Calculated properties

1. Mg3Cu4Ge2 (P-62m): r2SCAN bulk modulus 91 GPa